First-principles data

MgAsS3 (C2/m, #12), free carriers (electrons); r2SCAN + SOC; highest power factor over relaxation time (300 K): 14 ×10¹⁰ W/(m K² s); highest power factor over relaxation time (600 K): 35 ×10¹⁰ W/(m K² s); highest power factor over relaxation time (900 K): 54 ×10¹⁰ W/(m K² s)
SbO2F (Cc, #9), free carriers (electrons); r2SCAN + SOC; highest power factor over relaxation time (300 K): 2.9 ×10¹⁰ W/(m K² s); highest power factor over relaxation time (600 K): 8.0 ×10¹⁰ W/(m K² s); highest power factor over relaxation time (900 K): 14 ×10¹⁰ W/(m K² s)
Sr2Nb2O7 (strontium pyroniobate) (C2/m, #12), free carriers (electrons); HSE06 + SOC; highest power factor over relaxation time (300 K): 20 ×10¹⁰ W/(m K² s); highest power factor over relaxation time (600 K): 21 ×10¹⁰ W/(m K² s); highest power factor over relaxation time (900 K): 19 ×10¹⁰ W/(m K² s)
C6H6CuN5 (Pmmn, #59), mobile holes (h⁺); r2SCAN + SOC; highest power factor over relaxation time (300 K): 12 ×10¹⁰ W/(m K² s); highest power factor over relaxation time (600 K): 14 ×10¹⁰ W/(m K² s); highest power factor over relaxation time (900 K): 12 ×10¹⁰ W/(m K² s)